Simulation summary

r2SCAN+rVV10 gives SrSb (space group P63/mmc) (remark: metallic, and in good metals electrons carry most of the heat) a B/G of 1.77, a longitudinal sound velocity of 3.73 km s⁻¹, a transverse sound velocity of 2.12 km s⁻¹, a Debye velocity of 2.36 km s⁻¹, a ΘD of 211 K and a κ_min of 0.40 W/m-K.
r2SCAN meta-GGA gives Cu2BeGeS4 (space group I-42m) an enthalpy of formation of -0.59 eV/atom.
r2SCAN+U gives the (01-15) surface plane of barium nickel vanadate (BaNi2V2O8) (space group R-3) (outermost layer O, subsurface 2 O) an outward displacement of the outermost O atoms relative to the slab centre of -0.13 Å.
DFT (PBEsol) predicts that K4Ba4Hg4Bi3Sb (space group P-43m) has a harmonic mean of the directional hole effective masses of 0.269 m_0, a Voigt–Reuss–Hill shear modulus of 14.90 GPa, an E_VRH of 37.25 GPa, a highest Γ-point phonon frequency of the simulation cell of 129.3 cm-1, a mixing energy relative to KBaHgBi and KBaHgSb in the F-43m structure of 0.066 meV/atom and a Poisson's ratio (Voigt–Reuss–Hill average) of 0.250.
r2SCAN meta-GGA predicts that CaRhGeSi2 (space group I4mm) has an enthalpy of formation of -0.62 eV/atom.
r2SCAN meta-GGA predicts that lithium nickel silicate (Li2NiSiO4) (space group Pmn21) has a bulk modulus B of 101 GPa.
B1WC predicts that a neutral S antisite on the Te site (S_Te) (site 1 of 3) in Cd6STe5 (space group C222) (24-atom host supercell) has a theoretical maximum gap around the Fermi energy of 1.348 eV and a theoretical highest occupied to lowest unoccupied eigenvalue gap of 1.348 eV.
r2SCAN meta-GGA predicts that Sc3SnB (space group Pm-3m) has a plasma energy ħω_p of 1.48 eV, an RMS Fermi velocity of 2.59 ×10⁵ m/s and a product of electrical resistivity ρ and carrier mean free path λ of 62.7 ×10⁻¹⁶ Ω m².